DFT results

Task: estimate the r²SCAN result for MgIn$_{2}$Ga$_{4}$ (space group Cmmm).
Answer: energy above hull 86 meV/atom, cohesive energy 2.54 eV/atom, states at Fermi level 0.36 per eV per atom, unenhanced Sommerfeld coefficient 5.88 mJ/(mol K²) and density 6.16 g/cm³

Task: estimate the r²SCAN result for Y$_{8}$FeGa$_{2}$ (space group C2/m).
Answer: energy above hull 112 meV/atom, cohesive energy 4.12 eV/atom, states at Fermi level 0.83 per eV per atom, unenhanced Sommerfeld coefficient 21.6 mJ/(mol K²) and density 5.06 g/cm³

Task: estimate the r²SCAN result for Y$_{4}$Pt$_{3}$ (space group R$\bar{3}$).
Answer: energy above hull 33 meV/atom, cohesive energy 5.96 eV/atom, states at Fermi level 0.61 per eV per atom, unenhanced Sommerfeld coefficient 10.08 mJ/(mol K²), density 9.55 g/cm³ and formation energy with spin-orbit coupling -1.148 eV/atom

Task: estimate the PET-OMAD-S (machine-learned potential) result for AuAsO$_{4}$ (space group C2/c) (remark: doubtful: it relaxed to a cell whose proportions differ from the given one's by over 8%).
Answer: lowest optical phonon at the zone centre (negative if imaginary) 77.42 cm⁻¹, mean linear thermal expansion coefficient at 300 K 0.453 10⁻⁶/K, mean Grüneisen parameter at 300 K 0.014, heat capacity at constant pressure at 300 K 109.80 J/(mol K) and entropy at 298.15 K 129.42 J/(mol K)

Task: estimate the r²SCAN result for Rh$_{2}$IrZn (space group Cm).
Answer: energy above hull 66 meV/atom, cohesive energy 5.03 eV/atom, states at Fermi level 0.97 per eV per atom, unenhanced Sommerfeld coefficient 9.16 mJ/(mol K²), density 13.97 g/cm³ and formation energy with spin-orbit coupling -0.171 eV/atom

Q: What does r²SCAN give for Ti3MnIr4 (space group P4/mmm)?
A: The energy above hull is 49 meV/atom, the cohesive energy is 6.54 eV/atom, the states at Fermi level is 0.69 per eV per atom, the unenhanced Sommerfeld coefficient is 12.96 mJ/(mol K²), the density is 13.61 g/cm³ and the formation energy with spin-orbit coupling is -0.808 eV/atom.

Task: estimate the r²SCAN result for YFe4Ge2 (space group P42/mnm).
Answer: isochoric heat capacity (50 K) 42.0 J/(mol K), isochoric heat capacity (100 K) 104.3 J/(mol K), isochoric heat capacity (200 K) 150.5 J/(mol K), isochoric heat capacity (298 K) 163.1 J/(mol K), isochoric heat capacity (600 K) 171.5 J/(mol K) and isochoric heat capacity (1000 K) 173.6 J/(mol K)

Q: What does r2SCAN+U give for MnAl$_{2}$AsO$_{8}$ (space group Cmmm)?
A: The energy above hull is 67 meV/atom, the states at Fermi level is 0.26 per eV per atom, the unenhanced Sommerfeld coefficient is 7.3 mJ/(mol K²) and the density is 4.76 g/cm³.

Task: estimate the r²SCAN result for YPt$_{2}$Cu$_{2}$ (space group I4/mmm).
Answer: energy above hull 93 meV/atom, cohesive energy 5.29 eV/atom, states at Fermi level 0.28 per eV per atom, unenhanced Sommerfeld coefficient 3.35 mJ/(mol K²), density 11.7 g/cm³ and formation energy with spin-orbit coupling -0.608 eV/atom

Task: estimate the r²SCAN result for Pt2HfGa (space group Fm-3m).
Answer: energy above hull 174 meV/atom, cohesive energy 6.04 eV/atom, states at Fermi level 0.47 per eV per atom, unenhanced Sommerfeld coefficient 4.44 mJ/(mol K²), density 15.98 g/cm³ and formation energy with spin-orbit coupling -0.873 eV/atom

Task: estimate the r²SCAN result for Sr$_{2}$NiPdP$_{2}$ (space group P$\bar{6}$m2).
Answer: energy above hull 49 meV/atom, cohesive energy 4.20 eV/atom, states at Fermi level 0.56 per eV per atom, unenhanced Sommerfeld coefficient 7.86 mJ/(mol K²) and density 5.29 g/cm³

Q: What does r²SCAN give for K$_{4}$Au$_{7}$Ge$_{2}$ (space group R$\bar{3}$m)?
A: The energy above hull is 0.0 meV/atom, the cohesive energy is 3.08 eV/atom, the states at Fermi level is 0.23 per eV per atom, the unenhanced Sommerfeld coefficient is 7.2 mJ/(mol K²), the density is 8.14 g/cm³ and the formation energy with spin-orbit coupling is -0.370 eV/atom.